DFT results

C6H6IN (P32) by r²SCAN+rVV10 -> calculated direct band gap 3.48 eV, calculated energy gap including spin-orbit interaction 3.27 eV
Ti3CoPt2 (P4/mmm) by r²SCAN -> crystallographic density Dx 11.1 g/cm^3
CdS (Pmmn) by r²SCAN+rVV10 -> average volume of cadmium atoms by Bader partitioning 21.1 Å³, average volume of sulfur atoms by Bader partitioning 31.4 Å³
BeSiAsP (Cc) by HSE06+SOC -> thermoelectric power of the undoped crystal at 900 K -92 μV K⁻¹
TlHgScF6 (P312) by r²SCAN -> electron band mass 1.10 mₑ
TaNbMnB4 (Imm2) by r²SCAN -> Js 0.43 T, Fermi-level spin polarization -16 %
half-Heusler HfIrSb, holes by r²SCAN+SOC -> peak relaxation-time-normalized power factor at 600 K with S at least 100 μV K⁻¹ in absolute value 25 ×10¹⁰ W/(m K² s)
CaScAlSiO6 (C2), T/K = 600 by r²SCAN -> phononic part of the thermal conductivity for heat flow along the crystallographic a axis 3.0 W/m·K, b-axis lattice thermal conductivity 2.9 W/m·K, κ_lat (c axis) 4.2 W/m·K
Y4AuZn3 (P4/mmm) by r²SCAN -> density of states at the Fermi level 0.78 per eV per atom
Ba2CaBeO4 (P21/c) by r²SCAN+rVV10 -> crystallographic density Dx 5.15 g/cm^3, energy above the lowest-energy combination of other phases 81 meV atom⁻¹, cohesive energy 5.69 eV/atom
BaZr0.476Ti0.524O3 (Pm-3m), random alloy by r²SCAN -> average volume per atom 13.8 Å³/atom
β-Si3N4, Al atom occupying a Si lattice site neighboring a C atom occupying a Si lattice site by r²SCAN (remark: the host may rearrange around Al_Si–C_Si(+1)) -> binding energy (positive if bound) for (Al_Si-C_Si)⁺ from Al_Si⁰ + C_Si⁺ 0.57 eV
In8As7P (F-43m), P on In's site, site 16e at 0.13 0.13 0.13 by HSE (remark: further charges may be stable) -> double donor level (2+/+) above Ev 0.52 eV, double donor level (2+/+) below Ec 0.01 eV, donor level (+/0) above Ev 0.53 eV, donor level (+/0) below Ec 0.00 eV
TiNbSi4 (001) surface (C2/m), 21.5 Å thick by GGA-PBEsol -> vacuum work function 4.45 eV
anti-K2NiF4-type Ca4P2O by r²SCAN -> energy above the hull (EAH) 0.0 meV atom⁻¹, cohesive energy 4.47 eV/atom, crystallographic density Dx 2.61 g/cm^3
BiCuMgS3 (P21/m) by r²SCAN -> conduction-band density-of-states effective mass 1.2 mₑ, effective conduction band density of states (300 K) 3.3e+19 cm⁻³, energy separation to the next conduction band 0.00 eV, effective mass of holes 1.3 mₑ, density-of-states mass md* for holes 3.3 mₑ, effective density of states in the valence band at 300 K 1.5e+20 cm⁻³